## LaSnSb2 in C2221
r2SCAN+rVV10 results
real relative permittivity (n² − k²) at 633 nm: 3.7
ε″(633 nm): 24

## La$_{2}$RhAgBi$_{4}$ in P$\bar{4}$m2
r2SCAN+rVV10 results
real relative permittivity (n² − k²) at 633 nm: -0.37
ε″(633 nm): 14

## Y2Al3Ge in Pmm2
DFT (r2SCAN) results
real relative permittivity (n² − k²) at 633 nm: -3.3
ε″(633 nm): 24

## Pd7SnBi2P2 in I4/mmm
DFT (r2SCAN) results
real relative permittivity (n² − k²) at 633 nm: -14
ε″(633 nm): 25

## Mg$_{10}$Ag$_{3}$Ga$_{3}$ in P$\bar{6}$2m
DFT (r2SCAN) results
real relative permittivity (n² − k²) at 633 nm: -28
ε″(633 nm): 24

## Ti$_{2}$NiCu$_{3}$ in Fddd
DFT (r2SCAN) results
real relative permittivity (n² − k²) at 633 nm: 4.0
ε″(633 nm): 21

## Hf$_{5}$Ru$_{4}$Cu in P4/mmm
DFT (r2SCAN) results
real relative permittivity (n² − k²) at 633 nm: 4.9
ε″(633 nm): 21

## MgInGa$_{2}$ in Pmmn
DFT (r2SCAN) results
real relative permittivity (n² − k²) at 633 nm: -40
ε″(633 nm): 26

## CsCl-type TmIr
DFT (r2SCAN) results
real relative permittivity (n² − k²) at 633 nm: -12
ε″(633 nm): 11

## Ca$_{3}$YAg$_{4}$ in P4/mmm
DFT (r2SCAN) results
real relative permittivity (n² − k²) at 633 nm: -5.8
ε″(633 nm): 8.1

## Ti3Zn2Ga4 in C2/m
DFT (r2SCAN) results
real relative permittivity (n² − k²) at 633 nm: 5.8
ε″(633 nm): 16

## Sr$_{2}$CaAu$_{4}$Sn$_{3}$ in P$\bar{4}$m2
DFT (r2SCAN) results
real relative permittivity (n² − k²) at 633 nm: 2.1
ε″(633 nm): 19

## Y$_{2}$Cu$_{4}$GaGe$_{3}$ in P$\bar{4}$m2
DFT (r2SCAN) results
real relative permittivity (n² − k²) at 633 nm: 2.0
ε″(633 nm): 18

## HfNiPtGa in F-43m
DFT (r2SCAN) results
real relative permittivity (n² − k²) at 633 nm: 5.8
ε″(633 nm): 12

## CaAg$_{5}$Zn$_{2}$ in Immm
DFT (r2SCAN) results
real relative permittivity (n² − k²) at 633 nm: -19
ε″(633 nm): 7.5

## La$_{2}$CuZn$_{3}$ in Fmmm
DFT (r2SCAN) results
real relative permittivity (n² − k²) at 633 nm: -10
ε″(633 nm): 14

## Mg$_{6}$Zn$_{2}$Ga in Immm
DFT (r2SCAN) results
real relative permittivity (n² − k²) at 633 nm: -32
ε″(633 nm): 21

## GdNiBC in P4/nmm
DFT (r2SCAN) results
real relative permittivity (n² − k²) at 633 nm: 3.6
ε″(633 nm): 19

## ZnF$_{3}$ in Pm$\bar{3}$m
DFT (r2SCAN) results
real relative permittivity (n² − k²) at 633 nm: -4.5
ε″(633 nm): 2.3

## La$_{2}$Au$_{3}$Ga$_{4}$Al in P$\bar{4}$m2
DFT (r2SCAN) results
real relative permittivity (n² − k²) at 633 nm: -1.3
ε″(633 nm): 21

## SrRuIrSi$_{2}$ in I$\bar{4}$m2
DFT (r2SCAN) results
real relative permittivity (n² − k²) at 633 nm: 3.9
ε″(633 nm): 15

## Mg$_{6}$Ir$_{2}$Cu in P$\bar{3}$m1
DFT (r2SCAN) results
real relative permittivity (n² − k²) at 633 nm: -3.5
ε″(633 nm): 14

## ordered Ba$_{0.5}$Ca$_{0.5}$Ga$_{2}$ in Imm2
DFT (r2SCAN) results
real relative permittivity (n² − k²) at 633 nm: 10
ε″(633 nm): 32

## HfZrMoPd in P4mm
DFT (r2SCAN) results
real relative permittivity (n² − k²) at 633 nm: 1.4
ε″(633 nm): 23